DFT results

When CuIr2Ru2 (#164) is calculated with r²SCAN, the net magnetization is 0.00 μB/atom. When Rh2S9Ti4 (#165) is calculated with r²SCAN, the absorption cross section per unit volume of a small sphere in water from 400 to 700 nm is 18 μm²/μm³ and the absorption cross section per unit volume of a small sphere in water from 700 to 1350 nm is 8.1 μm²/μm³. We ran HSE on holes in Ba2DyNbO6 (Fm-3m) and found that its max. power factor/τ (T = 300 K) is 35 ×10¹⁰ W/(m K² s), its max. power factor/τ (T = 600 K) is 63 ×10¹⁰ W/(m K² s) and its max. power factor/τ (T = 900 K) is 79 ×10¹⁰ W/(m K² s). We ran r²SCAN on the Bi–H-terminated diamond(110) interface and found that its interfacial energy γ is -0.48 J/m^2.